DFT results

Ta₃V₈Sn in #156
functional: DFT (r2SCAN)
interband contribution to ε2 at 0.5 eV: 104
interband contribution to ε2 at 0.75 eV: 61
interband contribution to ε2 at 1 eV: 52
interband contribution to ε2 at 1.25 eV: 43
interband contribution to ε2 at 1.5 eV: 35
interband contribution to ε2 at 2 eV: 29

CoNi₃Al₄ in #123
functional: DFT (r2SCAN)
interband contribution to ε2 at 0.5 eV: 66
interband contribution to ε2 at 0.75 eV: 28
interband contribution to ε2 at 1 eV: 8.5
interband contribution to ε2 at 1.25 eV: 7.5
interband contribution to ε2 at 1.5 eV: 8.6
interband contribution to ε2 at 2 eV: 8.0

TaNb₆Mo in #65
functional: DFT (r2SCAN)
interband contribution to ε2 at 0.5 eV: 79
interband contribution to ε2 at 0.75 eV: 24
interband contribution to ε2 at 1 eV: 13
interband contribution to ε2 at 1.25 eV: 13
interband contribution to ε2 at 1.5 eV: 16
interband contribution to ε2 at 2 eV: 21

BaCa₅Au₆ in #10
functional: DFT (r2SCAN)
interband contribution to ε2 at 0.5 eV: 69
interband contribution to ε2 at 0.75 eV: 22
interband contribution to ε2 at 1 eV: 9.0
interband contribution to ε2 at 1.25 eV: 5.8
interband contribution to ε2 at 1.5 eV: 4.8
interband contribution to ε2 at 2 eV: 4.1

Ca₃Zn₃Si in #12
functional: DFT (r2SCAN)
interband contribution to ε2 at 0.5 eV: 46
interband contribution to ε2 at 0.75 eV: 27
interband contribution to ε2 at 1 eV: 30
interband contribution to ε2 at 1.25 eV: 24
interband contribution to ε2 at 1.5 eV: 17
interband contribution to ε2 at 2 eV: 15

ZrFeBC in #129
functional: DFT (r2SCAN)
interband contribution to ε2 at 3 eV: 12
interband contribution to ε2 at 5 eV: 9.7

Cu2SeS in I-42d
functional: DFT (r2SCAN)
interband contribution to ε2 at 0.5 eV: 28
interband contribution to ε2 at 0.75 eV: 18
interband contribution to ε2 at 1 eV: 5.8
interband contribution to ε2 at 1.25 eV: 3.0
interband contribution to ε2 at 1.5 eV: 1.7
interband contribution to ε2 at 2 eV: 0.86

Rh₅PdIn₆ in #65
functional: DFT (r2SCAN)
interband contribution to ε2 at 0.5 eV: 39
interband contribution to ε2 at 0.75 eV: 22
interband contribution to ε2 at 1 eV: 16
interband contribution to ε2 at 1.25 eV: 14
interband contribution to ε2 at 1.5 eV: 13
interband contribution to ε2 at 2 eV: 13

NiRhZn₂ in #123
functional: DFT (r2SCAN)
interband contribution to ε2 at 0.5 eV: 28
interband contribution to ε2 at 0.75 eV: 29
interband contribution to ε2 at 1 eV: 27
interband contribution to ε2 at 1.25 eV: 24
interband contribution to ε2 at 1.5 eV: 23
interband contribution to ε2 at 2 eV: 19

Y₃Mg₇Ru in #194
functional: DFT (r2SCAN)
interband contribution to ε2 at 3 eV: 9.8
interband contribution to ε2 at 5 eV: 4.2

Mg₂Cu₂In in #12
functional: DFT (r2SCAN)
interband contribution to ε2 at 0.5 eV: 36
interband contribution to ε2 at 0.75 eV: 67
interband contribution to ε2 at 1 eV: 48
interband contribution to ε2 at 1.25 eV: 27
interband contribution to ε2 at 1.5 eV: 13
interband contribution to ε2 at 2 eV: 17

EuSnP in #129
functional: r2SCAN+rVV10
interband contribution to ε2 at 0.5 eV: 30
interband contribution to ε2 at 0.75 eV: 31
interband contribution to ε2 at 1 eV: 20
interband contribution to ε2 at 1.25 eV: 13
interband contribution to ε2 at 1.5 eV: 7.6
interband contribution to ε2 at 2 eV: 7.7